Computed values

compound; symmetry; system; theory; remark; result
GdThAs2; R-3m; -; r2SCAN+rVV10; -; density of states at the Fermi level with spin-orbit coupling 0.38 per eV per atom
Ge2Te3; C2/c, #15; -; rev-vdW-DF2; -; calculated VBM–CBM gap 0.20 eV
C12H6N2O4Pb; Pmn2_1, #31; -; r2SCAN+rVV10; -; "shear modulus 11.6 GPa; Young's modulus (Y) 31.2 GPa; Poisson's ratio σ 0.35; crystal density 2.91 g/cc; B 21.3 GPa; universal anisotropy 8.7"
BaSr2Cu3O6; C2/m; -; hybrid DFT (HSE06); -; calculated VBM–CBM gap 0.00 eV
V4AuAlSi2; P-6m2, #187; -; DFT-PBEsol; -; mean atomic volume 15.0 Å3/atom
TlHoCoCl6; P312, #149; -; r2SCAN+U+rVV10; -; "density of states effective mass for electrons 19 m_e; effective density of states at the conduction band edge at 300 K 2.1e+21 cm⁻³; separation between the lowest conduction band and the next one of the same spin 0.61 eV; hole effective mass mh* 1.3 m_e; mh* (DOS) 2.0 m_e; VB effective density of states at 300 K 7.2e+19 cm⁻³"
RbTl2UI6; R3, #146; -; r2SCAN+U; -; net magnetic moment μ 0.30 μB per atom
Ca6Ag2P; P21/c; -; DFT (r2SCAN); -; "Ca 3d PDOS at EF (states/eV/Ca atom) 0.37; Ag 4d PDOS at EF (states/eV/Ag atom) 0.015; P 3p PDOS at EF (states/eV/P atom) 0.13"
Na2TlBiSe4; P2/m; -; r2SCAN+rVV10; -; "average volume of sodium atoms by Bader partitioning 9.7 Å³; average volume of thallium atoms by Bader partitioning 21.5 Å³; average volume of bismuth atoms by Bader partitioning 23.0 Å³; average volume of selenium atoms by Bader partitioning 35.4 Å³"
LuCu4In; F-43m, #216; -; DFT (r2SCAN); -; mean atomic volume 14.9 Å3/atom
Cs3Pu2ZrTe6; C2/m, #12; -; hybrid DFT (HSE06); -; calculated VBM–CBM gap 0.60 eV
glassy Ge27Te38Se35 (at.%); -; -; r2SCAN+rVV10; a learned potential made the glass; "optical dielectric constant 10.4; ε_static 16.3"
Nb2S5; C2/m, #12; -; vdW-DF3-opt2; -; mean atomic volume 29.0 Å3/atom
Cu2Ag; C2/m, #12; -; DFT (r2SCAN); -; formation energy from the elements 0.08 eV atom⁻¹
In4AsP3; P-43m; neutral P vacancy, P-rich; r2SCAN+rVV10; -; formation energy without structural relaxation 3.19 eV
Bi2W3O10(TeO3)2; C2/c; -; DFT (r2SCAN); -; "conduction-band effective mass 8° off the bc-plane normal 4.1 m_e; electron m* (∥ b) 5.2 m_e; electron mass 8° off the c-axis 5.3 m_e"